{"formula": "cubic Fe2 N1 Ta4", "sg": "Fd-3m, No. 227", "xc": "r²SCAN", "Ta 5d partial density of states at the Fermi level per eV per Ta atom": 0.41, "Fe 3d partial density of states at the Fermi level per eV per Fe atom": 0.50, "N 2p partial density of states at the Fermi level per eV per N atom": 0.044}
{"formula": "cubic Al12 Ga17", "sg": "I-43m, No. 217", "xc": "r²SCAN", "Ga 4s partial density of states at the Fermi level per eV per Ga atom": 0.12, "Ga 4p partial density of states at the Fermi level per eV per Ga atom": 0.26, "Al 3p partial density of states at the Fermi level per eV per Al atom": 0.21}
{"formula": "cubic Nb3 W1", "sg": "Fm-3m, No. 225", "xc": "r²SCAN", "Nb 4d partial density of states at the Fermi level per eV per Nb atom": 0.96, "W 5d partial density of states at the Fermi level per eV per W atom": 0.75}
{"formula": "monoclinic Pt3 Rh2 Ru1", "sg": "P2₁/m, No. 11", "xc": "r²SCAN", "Ru 4d partial density of states at the Fermi level per eV per Ru atom": 1.56, "Rh 4d partial density of states at the Fermi level per eV per Rh atom": 1.39, "Pt 5d partial density of states at the Fermi level per eV per Pt atom": 0.98}
{"formula": "VS4At", "sg": "P-1", "xc": "r2SCAN+rVV10", "V 3d partial density of states at the Fermi level per eV per V atom": 0.81, "S 3p partial density of states at the Fermi level per eV per S atom": 0.066, "At 6p partial density of states at the Fermi level per eV per At atom": 0.26}
{"formula": "orthorhombic B4 Co2 Sc1", "sg": "Immm, No. 71", "xc": "r²SCAN", "Sc 3d partial density of states at the Fermi level per eV per Sc atom": 0.30, "Co 3d partial density of states at the Fermi level per eV per Co atom": 0.83, "B 2p partial density of states at the Fermi level per eV per B atom": 0.10}
{"formula": "tetragonal Pd4 Ru1 Y5", "sg": "P4/mmm, No. 123", "xc": "r²SCAN", "Y 4d partial density of states at the Fermi level per eV per Y atom": 0.53, "Ru 4d partial density of states at the Fermi level per eV per Ru atom": 0.27, "Pd 4d partial density of states at the Fermi level per eV per Pd atom": 0.14}
{"formula": "tetragonal C2 Co1 Mn1 Y1", "sg": "I-4m2, No. 119", "xc": "r²SCAN", "Y 4d partial density of states at the Fermi level per eV per Y atom": 0.51, "Mn 3d partial density of states at the Fermi level per eV per Mn atom": 0.84, "Co 3d partial density of states at the Fermi level per eV per Co atom": 0.49, "C 2p partial density of states at the Fermi level per eV per C atom": 0.14}
{"formula": "monoclinic Ag1 Ni1 Sr3", "sg": "C2/m, No. 12", "xc": "r²SCAN", "Sr 4d partial density of states at the Fermi level per eV per Sr atom": 0.68, "Ni 3d partial density of states at the Fermi level per eV per Ni atom": 0.52, "Ag 4d partial density of states at the Fermi level per eV per Ag atom": 0.024}
{"formula": "rhombohedral Pd3 Sb8 Zn1", "sg": "R-3, No. 148", "xc": "r²SCAN", "Pd 4d partial density of states at the Fermi level per eV per Pd atom": 0.19, "Zn 3d partial density of states at the Fermi level per eV per Zn atom": 0.039, "Sb 5s partial density of states at the Fermi level per eV per Sb atom": 0.057, "Sb 5p partial density of states at the Fermi level per eV per Sb atom": 0.55}
{"formula": "orthorhombic Ga1 La1 Si1", "sg": "Pmma, No. 51", "xc": "r²SCAN", "La 5d partial density of states at the Fermi level per eV per La atom": 0.33, "La 4f partial density of states at the Fermi level per eV per La atom": 0.065, "Ga 4s partial density of states at the Fermi level per eV per Ga atom": 0.012, "Ga 4p partial density of states at the Fermi level per eV per Ga atom": 0.089, "Si 3p partial density of states at the Fermi level per eV per Si atom": 0.14}
{"formula": "monoclinic Ag1 Cl1 I1", "sg": "C2/m, No. 12", "xc": "r2SCAN+rVV10", "Ag 4d partial density of states at the Fermi level per eV per Ag atom": 0.10, "I 5p partial density of states at the Fermi level per eV per I atom": 0.26, "Cl 3p partial density of states at the Fermi level per eV per Cl atom": 0.098}
{"formula": "CaYNi2", "sg": "R3m", "xc": "r2SCAN+rVV10", "Ca 3d partial density of states at the Fermi level per eV per Ca atom": 0.34, "Y 4d partial density of states at the Fermi level per eV per Y atom": 0.60, "Ni 3d partial density of states at the Fermi level per eV per Ni atom": 0.39}
{"formula": "orthorhombic Hf1 Nb2 Si1", "sg": "Cmcm, No. 63", "xc": "r²SCAN", "Hf 5d partial density of states at the Fermi level per eV per Hf atom": 0.77, "Nb 4d partial density of states at the Fermi level per eV per Nb atom": 0.92, "Si 3p partial density of states at the Fermi level per eV per Si atom": 0.19}
{"formula": "rhombohedral Fe1 Mn3 Se6", "sg": "R3, No. 146", "xc": "r²SCAN", "Mn 3d partial density of states at the Fermi level per eV per Mn atom": 0.21, "Fe 3d partial density of states at the Fermi level per eV per Fe atom": 0.63, "Se 4p partial density of states at the Fermi level per eV per Se atom": 0.32}
{"formula": "Ca2Pt4Zn3In", "sg": "P-4m2", "xc": "r²SCAN", "Ca 3d partial density of states at the Fermi level per eV per Ca atom": 0.25, "Pt 5d partial density of states at the Fermi level per eV per Pt atom": 0.17, "Zn 3d partial density of states at the Fermi level per eV per Zn atom": 0.009, "In 5s partial density of states at the Fermi level per eV per In atom": 0.091, "In 5p partial density of states at the Fermi level per eV per In atom": 0.53}